| Formula | Space group | Theory | Result |
|---|---|---|---|
| GaAlTe3 | No. 36 | rev-vdW-DF2 | conventional cell volume (20 atoms) 589.8 Å³ |
| SrHF | No. 131 | optB86b-vdW | conventional cell volume (6 atoms) 97.86 Å³ |
| Ti3MoCN | No. 38 | MACE-MPA-0 (machine-learned potential) | conventional cell volume (12 atoms) 150.4 Å³ |
| MoSi2C3 | No. 186 | DFT-LDA | conventional cell volume 130.8 Å³; number of atoms in the cell 12; volume per atom 10.90 Å³ |
| CrTi3S6 | No. 148 | r2SCAN meta-GGA | conventional cell volume (hexagonal axes) 531.3 Å³; number of formula units Z 3; volume per atom 17.71 Å³ |
| Hg3Zn2CdSe3Te3 | No. 8 | optB88-vdW | conventional cell volume (Z = 2) 723.6 Å³; volume per atom 30.15 Å³ |
| Rb2KAs | No. 194 | DFT (PBEsol) | conventional cell volume (8 atoms) 316.8 Å³ |
| BaBe2SnCl8 | R-3 | r2SCAN+rVV10 | conventional cell volume (hexagonal axes) 855.0 Å³; number of atoms in the cell 36; volume per atom 23.75 Å³ |
| Ba2SrTi3O9 | No. 6 | DFT (PBEsol) | conventional cell volume (15 atoms) 186.9 Å³ |
| Cs2RbScAs2O6 | No. 164 | r2SCAN meta-GGA | conventional cell volume (Z = 1) 225.7 Å³; volume per atom 18.81 Å³ |
| hexagonal Pd2Si | - | AM05 | conventional cell volume 124.1 Å³; number of formula units Z 3 |
| NiAu3 | P4/mmm | vdW-DF-C09 | conventional cell volume 61.68 Å³; number of formula units Z 1 |
| LaYSc2O6 | Pmn21 | HSE06 hybrid DFT | conventional cell volume 254.9 Å³; number of atoms in the cell 20; volume per atom 12.74 Å³ |
| YScAlN3 | No. 156 | DFT (PBEsol) | conventional cell volume (6 atoms) 67.48 Å³ |
| KGe2H | P63mc | r2SCAN meta-GGA | conventional cell volume 175.0 Å³; number of atoms in the cell 8; volume per atom 21.87 Å³ |
| Rb2NaTa3O9 | No. 164 | MACE-MPA-0 (machine-learned potential) | conventional cell volume (Z = 1) 198.4 Å³ |
| MgPtNiAl | F-43m | EAM (force field) | conventional cell volume 259.3 Å³; number of atoms in the cell 16 |
| Ir3AlBi2 | No. 189 | r2SCAN meta-GGA | conventional cell volume 123.2 Å³; number of atoms in the cell 6 |
| Ti2Ag | No. 139 | optB88-vdW | conventional cell volume 103.8 Å³; number of atoms in the cell 6; volume per atom 17.30 Å³ |
| GeSi2O6 | No. 5 | vdW-DF-C09 | conventional cell volume 217.1 Å³; number of atoms in the cell 18 |
| Pb2PtBr6 | No. 14 | r2SCAN+rVV10 | conventional cell volume 526.0 Å³; number of formula units Z 2 |
| Ca3IrAl3Si2 | No. 189 | PET-OMAD-S (machine-learned potential) | conventional cell volume (Z = 1) 174.0 Å³ |
| BaIrZn2In | No. 123 | r2SCAN meta-GGA | conventional cell volume 124.2 Å³; number of formula units Z 1; volume per atom 24.84 Å³ |
| ZnCd5S2SeTe3 | No. 8 | DFT (PBEsol) | conventional cell volume 691.4 Å³; number of atoms in the cell 24; volume per atom 28.81 Å³ |
| CuVF4 | No. 4 | r2SCAN+U | conventional cell volume (12 atoms) 157.1 Å³ |
| TaVMoP3 | No. 8 | r2SCAN meta-GGA | conventional cell volume 174.8 Å³; number of atoms in the cell 12; volume per atom 14.57 Å³ |
| Nb3MoW | No. 63 | r2SCAN+rVV10+SOC | conventional cell volume (Z = 4) 337.3 Å³ |
| Cd6Se3STe2 | C2 | SevenNet-l3i5+D3(BJ) (machine-learned potential) | conventional cell volume (24 atoms) 718.6 Å³ |
| Y7AlSi8O28 | No. 5 | PBE0 | conventional cell volume 1097 Å³; number of atoms in the cell 88; volume per atom 12.47 Å³ |
| Sn2GeSi | No. 160 | DFT (PBEsol) | conventional cell volume (hexagonal axes) 668.1 Å³; number of formula units Z 6 |
| CaCdAl4Ge2 | No. 166 | PET-OMat-S (machine-learned potential) | conventional cell volume (hexagonal axes, 24 atoms) 524.8 Å³ |
| HgZn8Fe3(PO4)8 | P-1 | r2SCANh | conventional cell volume 639.1 Å³; number of atoms in the cell 52 |